| crystal | symmetry | method | dimensionless e-ph coupling constant |
|---|---|---|---|
| CoMoP₂ | P6₃/mmc, hexagonal | linear response in PBEsol | 0.50 |
| L21 InHfAu₂ | - | linear response in PBEsol | 0.45 |
| HgPt₂Mg₃ | P4/mmm, tetragonal | linear response in PBEsol | 0.25 |
| SnAl₃Dy₂La₁₀ | Pm, monoclinic | linear response in r²SCAN | 1.61 |
| CaSrRa₂ | F4̄3m, cubic | linear response in PBEsol | 0.41 |
| AuAg₂Pd | P4/mmm, tetragonal | linear response in PBEsol | 0.11 |
| AgCu₄Lu | F4̄3m, cubic | linear response in PBEsol | 0.28 |
| Bi₂In₂Tl | P3̄m1, trigonal | linear response in PBEsol | 0.77 |
| TlScLa₆ | Fm3̄m, cubic | linear response in PBEsol | 0.88 |
| In₂PdLa | Cmcm, orthorhombic | linear response in PBEsol | 0.77 |
| Ga₂Mg | P6₃/mmc, hexagonal | linear response in PBEsol | 0.58 |
| SrPtSb-type PtBaAs | - | linear response in PBEsol | 0.97 |
| strontium digallide (SrGa₂) | P6/mmm, hexagonal | linear response in PBEsol | 0.39 |
| CuZrHf | Ima2, orthorhombic | linear response in r²SCAN | 1.39 |
| TcReMo₂ | P4₂/mmc, tetragonal | linear response in PBEsol | 1.37 |
| LiCaAl2 | R-3m | linear response in PBEsol | 0.39 |
| SrPt2B2C | I4/mmm | linear response in PBEsol | 0.22 |
| Ta2GaC MAX phase | P63/mmc | linear response in PBEsol | 0.39 |
| RhTi₄C₃ | R3̄m, rhombohedral | linear response in PBEsol | 0.18 |
| Ir₄Te₇Se | P3m1, trigonal | linear response in PBEsol | 0.86 |
| AlLi₂ | Cmcm, orthorhombic | linear response in PBEsol | 0.33 |
| Cu₂BaGe₂ | I4/mmm, tetragonal | linear response in PBEsol | 0.49 |
| ZnNb₆Te | Pm3̄, cubic | linear response in r²SCAN | 1.01 |
| BiRhLa | F4̄3m, cubic | linear response in PBEsol | 2.09 |
| Mg3Pt2Be3 | R-3m | linear response in PBEsol | 0.81 |
| Sn₆YLa | Fm3̄m, cubic | linear response in r²SCAN | 1.06 |
| CuNaAs | P4/nmm, tetragonal | linear response in PBEsol | 0.32 |
| In₈IrYb₂ | P4/mmm, tetragonal | linear response in PBEsol | 0.23 |
| Be₅Lu | P6/mmm, hexagonal | linear response in PBEsol | 0.38 |
| Sc3TlN | Pm-3m | linear response in PBEsol | 0.16 |
| copper(II) telluride (CuTe) | P3̄m1, trigonal | linear response in PBEsol | 0.46 |
| Ru₂LuGe₂ | I4/mmm, tetragonal | linear response in PBEsol | 0.34 |